Computed values

r2SCAN predicts that lanthanum cobalt iridium germanide (La₂CoIr₃Ge₄) (space group #115) has an electrons per atom (filled shells, Ir 5d) of 8.1, a band centre from the Fermi level (filled shells, Ir 5d) of -2.90 eV, an electrons per atom (filled shells, Ge 4s) of 1.4, a band centre from the Fermi level (filled shells, Ge 4s) of -9.26 eV, an electrons per atom (filled shells, Ge 4p) of 2.8 and a band centre from the Fermi level (filled shells, Ge 4p) of -3.71 eV.
r2SCAN+rVV10 predicts that SiP₂Se₆ (space group #146) has an electrons per atom (filled shells, Si 3p) of 2.3, an electrons per atom (filled shells, P 3p) of 3.1, an electrons per atom (filled shells, Se 4p) of 4.3 and a band centre from the valence band top (filled shells, Se 4p) of -2.42 eV.
r2SCAN+U predicts that Rb₂Mn₂(SO₄)₃ (space group #198) has an electrons per atom (filled shells, O 2p) of 5.0 and a band centre from the valence band top (filled shells, O 2p) of -3.70 eV.
r2SCAN predicts that Ca2RhO4 (space group I41/acd) has an electrons per atom (filled shells, Rh 4d) of 6.9, a band centre from the Fermi level (filled shells, Rh 4d) of -3.59 eV, an electrons per atom (filled shells, O 2p) of 5.1 and a band centre from the Fermi level (filled shells, O 2p) of -3.26 eV.
r2SCAN predicts that lutetium silver selenide (LuAgSe₂) (space group #164) has an electrons per atom (filled shells, Ag 4d) of 9.9, a band centre from the valence band top (filled shells, Ag 4d) of -3.41 eV, an electrons per atom (filled shells, Lu 5d) of 1.9, an electrons per atom (filled shells, Lu 4f) of 14, a band centre from the valence band top (filled shells, Lu 4f) of -4.79 eV and an electrons per atom (filled shells, Se 4p) of 4.7.
r2SCAN predicts that BaAg₂MgV₂O₈ (space group #147) has an electrons per atom (filled shells, Ag 4d) of 9.9, a band centre from the valence band top (filled shells, Ag 4d) of -1.45 eV, an electrons per atom (filled shells, Ba 5p) of 5.9, a band centre from the valence band top (filled shells, Ba 5p) of -11.13 eV, an electrons per atom (filled shells, V 3d) of 3.0 and a band centre from the valence band top (filled shells, V 3d) of -3.77 eV.
r2SCAN gives intermetallic Nb₂VW (space group #123) an electrons per atom (filled shells, Nb 4d) of 4.3, a band centre from the Fermi level (filled shells, Nb 4d) of -2.11 eV, an electrons per atom (filled shells, V 3d) of 3.8, a band centre from the Fermi level (filled shells, V 3d) of -1.52 eV, an electrons per atom (filled shells, W 5d) of 5.0 and a band centre from the Fermi level (filled shells, W 5d) of -2.09 eV.
r2SCAN+U gives cesium cerium fluoride (Cs₃CeF₆) (space group #225) an electrons per atom (filled shells, F 2p) of 5.6 and a band centre from the valence band top (filled shells, F 2p) of -5.51 eV.